HfTiVSi6 (Cm, no. 8) / r2SCAN meta-GGA / unit cell volume (Z = 2): 255.4 Å³ / volume per atom: 14.19 Å³
NaLiB2C2N2H6 (P-3m1, no. 164) / HSE06 hybrid DFT / unit cell volume (Z = 1): 156.7 Å³
CrNb6O4 (I4mm, no. 107) / r2SCAN meta-GGA / unit cell volume: 290.8 Å³ / number of atoms in the cell: 22
B2 AlRh (Pm-3m, no. 221) / r2SCAN+rVV10 / unit cell volume (2 atoms): 26.25 Å³
KNa3Mg4Sb4 (I4mm, no. 107) / DFT (PBEsol) / unit cell volume: 677.0 Å³ / number of atoms in the cell: 24 / volume per atom: 28.21 Å³
Hf4CN3 (P4/mmm, no. 123) / r2SCAN meta-GGA / unit cell volume (Z = 1): 94.56 Å³
AgCd2GaTe4 (Pm, no. 6) / PET-MAD-S 1.6 (machine-learned potential) / unit cell volume (8 atoms): 266.4 Å³
BaNiRuAs2 (P4/nmm, no. 129) / r2SCAN meta-GGA / unit cell volume: 208.6 Å³ / number of atoms in the cell: 10